Simulation summary

Stillinger-Weber (force field) run on Hg4ZnS5 (space group I-4m2) finished: lowest zone-centre optic mode frequency (negative when imaginary) = 35.26 cm⁻¹
rVV10 run on trigonal ordered SnS₁.₅Te₀.₅ (space group P3̄m1), (0001) biaxial strain, ε = -0.5% finished: lowest zone-centre optic mode frequency (negative when imaginary) = 54.38 cm⁻¹
r2SCAN+D3(BJ) run on rhombohedral Sc₃SbSe₂Te₄ (space group R3m) finished: lowest zone-centre optic mode frequency (negative when imaginary) = 16.61 cm⁻¹
PBEsol run on monoclinic Ag₂HgSnSSe₃ (space group Cm) finished: lowest zone-centre optic mode frequency (negative when imaginary) = 21.24 cm⁻¹